Cd5SSe3Te (R3m), -1.2% uniaxial strain along [11-20] by DFT-PBEsol (remark: without LO-TO splitting) => highest zone-center phonon frequency 275 cm-1